Calculated properties

crystal  space group  case  theory  result  observed
Ni5Y  F-43m  ISPIN = 1  GGA-PBE  ρ 7.91 g/cm³; cohesive energy of the solid 4.87 eV atom⁻¹; N(E_F) 1.55 per eV per atom  Ni5Y (CaCu5 type, P6/mmm): density = 7.76 g/cm³ (X-ray density from lattice constants)
Ta2HfC3  I4/mmm  -  SevenNet-l3i5 (machine-learned potential)  lowest zone-center optical phonon frequency (negative if imaginary) 103.0 cm-1  -
FeMnRbS3  C2221  compare: mixture  RPBE  DFT-RPBE band gap energy E_g 0.30 eV  -
NiCs2F6  Fm-3m  -  r2SCAN+U  ρ 4.14 g/cm³; E_compound − E_competing phases -108 meV atom⁻¹  -
NaYSe2  R-3m  -  r²SCAN  volume per atom 25.6 A^3/atom  -
MgGeN2  R-3m  +1.6% uniaxial strain along [0001]  GGA-PBEsol  C33 417.6 GPa; C44 118.4 GPa; strain energy per atom 3.013 meV atom⁻¹; σ (uniaxial, tension positive) 6.633 GPa; ν_H 0.190; polycrystalline P-wave velocity 8.403 km/s  -
TiCs4Te4  P42/nmc  -  GGA-PBE  ρ 3.89 g/cm³; E_compound − E_competing phases -54 meV atom⁻¹; cohesive energy of the solid 3.02 eV atom⁻¹  -
WSe2-based alloy (WS2 fraction: 30%, dopant: Ta, doping level: 10^19.7/cm³, growth temp.: 950 °C, anion share: 0.7)  -  -  VASP (PBEsol with hybrid band edges)  log₁₀ of the hole density in cm⁻³ 18.62; chemical-potential supersaturation -0.597 eV  -
C  R-3m  two-dimensional (2D) nanosheet, 1-layer slab  r2SCAN+rVV10  cleavage energy 0.33 J/m2  -
SmZn3  P63/mmc  -  GGA-PBE  ρ 7.32 g/cm³; E_compound − E_competing phases 36 meV atom⁻¹; N(E_F) 0.58 per eV per atom  -
Ba2InTaO6  Fm-3m  -  HSE  calculated lowest direct bandgap 5.97 eV  -
ScFeMnO4  Imma  -  r²SCAN  volume per atom 11.5 A^3/atom  -